Calculated properties

a (112)-oriented monoclinic InPtPd6 surface (space group #12) was studied in DFT-r2SCAN, where its surface energy equals 1.5 J/m2.